According to r²SCAN+rVV10, CoGeSr (space group No. 129) has a net magnetic moment μ of 0.00 Bohr magnetons per atom.

At the r2SCAN level, IrSrTi (space group No. 129) shows a mean imaginary dielectric constant ε₂ due to interband transitions at wavelengths of 800 to 2500 nm of 18.

At the HSE06 level, GaPtSc (space group No. 187) shows an E_f of -1.13 eV/atom.

At the r2SCAN level, Hf3Pt2AuZn3 (space group P-62m) shows a bulk resistivity times mean free path along the axis where the product is largest of 34.7 ×10⁻¹⁶ Ω m².

According to r²SCAN+rVV10, against HSE06's band edges, Na on Mg's site in Mg2CdSeS2 (space group Cmc21) has an acceptor level position above Ev of 1.10 eV and a deepest defect energy level (above the VBM or below the CBM, whichever is closer) of 1.10 eV.

According to r2SCAN, Ni2Se3 (space group No. 167) has a net magnetic moment μ of 0.00 Bohr magnetons per atom.

According to r²SCAN+rVV10 shifted to the HSE06 gap, Cs2(SH)Cl (space group P4/nmm) has a direct absorption edge (α = 1 μm⁻¹) of 5.50 eV, a computed absorption onset relative to the band gap of 0.50 eV, a direct absorption edge (α = 10 μm⁻¹) of 6.11 eV, a coefficient of direct absorption for 589 nm light of 0.00 per μm and a photovoltaic efficiency limit of a 0.5 μm film from direct optical transitions of 0.0 %.

At the HSE06 level, Sb2OS2 (space group P4/nmm) shows a computed energy gap of 0.47 eV.